Simulation summary

Calculations on Tutton salt (NH$_{4}$)$_{2}$Be$_{2}$NiF$_{8}$·6H$_{2}$O with r²SCAN+U+rVV10 yield a magnetic moment per atom of 0.05 μB per atom.

With r²SCAN+rVV10, we obtain for cubic Cs$_{2}$LiAmBr$_{6}$ (Fm$\bar{3}$m) a magnetic moment per atom of 0.60 μB per atom.

With DFT-PBEsol, we obtain for monoclinic WV$_{2}$O$_{6}$ (C2) (opposite spins on successive (110) layers) a magnetic moment per atom of 0.00 μB per atom.

Calculations on Ti6PdAl (C2/m) with DFT (r2SCAN) yield a magnetic moment per atom of 0.00 μB per atom.

Calculations on tetragonal UNCl (P4/nmm) (ε_[001] = +1%, uniaxial) with optB86b-vdW+U+SOC yield a magnetic moment per atom of 0.50 μB per atom.

Calculations on trigonal NpAm$_{2}$O$_{6}$ (P$\bar{3}$m1) with r²SCAN+U yield a magnetic moment per atom of 1.44 μB per atom.

Calculations on orthorhombic Sr$_{2}$Si$_{5}$N$_{8}$ (Pmn2$_{1}$) with r²SCAN+rVV10 yield a magnetic moment per atom of 0.00 μB per atom.

Calculations on Y3CO (Fddd) with DFT (r2SCAN) yield a magnetic moment per atom of 0.00 μB per atom.

With r²SCAN+rVV10, we obtain for Eu2SeI2 (R-3m) a magnetic moment per atom of 2.80 μB per atom.

Calculations on TiMn3 (Cm) with DFT (r2SCAN) yield a magnetic moment per atom of 0.00 μB per atom.

With DFT (r2SCAN), we obtain for rhombohedral AgMg$_{2}$PuO$_{6}$ (R3) a magnetic moment per atom of 0.00 μB per atom.

With DFT (r2SCAN), we obtain for triclinic Cr$_{4}$Al$_{11}$ (P$\bar{1}$) a magnetic moment per atom of 0.00 μB per atom.

Calculations on CsTi2OTe2 (P4/mmm) with r²SCAN+rVV10 yield a magnetic moment per atom of 0.00 μB per atom.

With hybrid DFT (HSE06), we obtain for rhombohedral CdMoF$_{6}$ (R$\bar{3}$) (lattice fixed to that of ZnMoF$_{6}$) a magnetic moment per atom of 0.25 μB per atom.

Calculations on Tl2Cu3PdF12 (C2) with r²SCAN+U yield a magnetic moment per atom of 0.00 μB per atom.

Calculations on Ni2Cu (I41/amd) with hybrid DFT (HSE06) yield a magnetic moment per atom of 0.46 μB per atom.